At the r2SCAN level, AgNbO3 [P4mm] shows a cell volume of 62.73 Å³ and a number of atoms in the cell of 5. According to r2SCAN, Ag2AuIn4 [No. 12] has a cell volume of 322.9 Å³ and a number of atoms in the cell of 14. According to r2SCAN, sodium tetrathioarsenate [No. 217] has a cell volume (Z = 2) of 346.7 Å³. At the r2SCAN level, BiInO4 [No. 65] shows a cell volume of 160.3 Å³ and a number of formula units Z of 2. According to PBEsol, Cu3AsSe4 [No. 31] has a cell volume (Z = 2) of 334.5 Å³ and a volume per atom of 20.91 Å³. At the r2SCAN level, WC-type VN [P-6m2] shows a cell volume (2 atoms) of 16.96 Å³. According to PET-OMAD-S (machine-learned potential), gallium(III) antimonide has a cell volume (Z = 4) of 228.1 Å³. At the r2SCAN level, YNi2Ge2 [No. 139] shows a cell volume of 159.0 Å³ and a number of formula units Z of 2. At the r2SCAN level, BeZn4SeTe4 [No. 44] shows a cell volume (20 atoms) of 523.3 Å³ and a volume per atom of 26.17 Å³. At the r2SCAN+D3(BJ)-ATM level, Ga6NP5 [No. 25] shows a cell volume of 220.5 Å³ and a number of formula units Z of 1. At the r2SCAN+rVV10 level, CsHgNbCl6 [No. 149] shows a cell volume (Z = 1) of 318.2 Å³. At the r2SCAN level, LaAgTiO4 [No. 129] shows a cell volume (Z = 2) of 186.9 Å³. According to SevenNet-l3i5 (machine-learned potential), Na2ZnNbO4 [P-6m2] has a cell volume of 114.9 Å³ and a number of formula units Z of 1. According to r2SCAN, Nb3Cr2In [No. 2] has a cell volume of 1236 Å³, a number of atoms in the cell of 72 and a volume per atom of 17.16 Å³. At the MS0 level, Sc6MgZnO2 [No. 225] shows a cell volume of 698.7 Å³ and a number of formula units Z of 4. According to r2SCAN+rVV10, TiRuP [Pnma] has a cell volume of 163.2 Å³ and a number of formula units Z of 4. According to PBEsol, Th2Co17 [R-3m] has a cell volume (hexagonal axes, 57 atoms) of 704.8 Å³. At the r2SCAN+SOC level, TiPd2In [No. 123] shows a cell volume of 66.77 Å³ and a number of formula units Z of 1. According to r2SCAN-L, VZrTa2Ge2 [I4mm] has a cell volume of 211.7 Å³, a number of atoms in the cell of 12 and a volume per atom of 17.64 Å³. At the r2SCAN+rVV10 level, NiAgCu2 [No. 119] shows a cell volume (Z = 2) of 99.33 Å³. According to PET-OMAD-S (machine-learned potential), Al2AsP [No. 216] has a cell volume (64 atoms) of 1385 Å³. At the r2SCAN level, VPd5 [No. 65] shows a cell volume of 175.9 Å³ and a number of formula units Z of 2. According to r2SCAN+rVV10, Sb2SiS5 [P-1] has a cell volume (16 atoms) of 433.0 Å³. According to PBE, Ni2Ga3 [P-3m1] has a cell volume (Z = 1) of 70.80 Å³.